Calculated properties

| Compound | Space group | Case | Functional | Remark | Result |
|---|---|---|---|---|---|
| ordered Cd0.5Zn0.5SnAs2 | I-4 | - | r2SCAN + spin-orbit coupling | The undoped crystal's own electrons and holes change the coefficient by 10 μV/K or more up to 10¹⁸ per cm³ at 300 K, up to 10¹⁹ at 600 K and up to 10²⁰ at 900 K, and the second set's often at heavier doping and lower temperature too. Those values, of which some even have their sign reversed, hang on the gap, and on giving electrons and holes the same relaxation time. r2SCAN usually makes a gap too narrow. HSE06 gives these bands a gap of 0.45 eV | undoped conductivity over relaxation time (300 K) 0.17 ×10¹⁸ per Ω m s; undoped conductivity over relaxation time (600 K) 0.69 ×10¹⁸ per Ω m s; undoped conductivity over relaxation time (900 K) 1.5 ×10¹⁸ per Ω m s |
| BeCu2SiTe4 | I-4 | - | PET-OMat-S (machine-learned potential) | - | elastic constant C44 38.91 GPa; Poisson's ratio (Hill average) 0.271; longitudinal speed of sound in a polycrystal 4.090 km/s; transverse speed of sound in a polycrystal 2.293 km/s; elastic Debye temperature 258.3 K |
| MgS | P63mc | at 600 K | r2SCAN meta-GGA | - | lattice thermal conductivity 13 W/(m K); isotopically pure lattice thermal conductivity 13 W/(m K); lattice thermal conductivity in 100 nm grains 8.7 W/(m K); lattice thermal diffusivity 7.2 mm²/s; isochoric heat capacity 1.76 MJ/(m³ K); heat capacity weighted anharmonic linewidth percent of frequency 1.9 |
| PtP2S6 | R3 | at T = 600 K | r2SCAN+rVV10 | - | frequency below which heat is carried (50%) 50 cm-1; frequency below which heat is carried (90%) 87 cm-1 |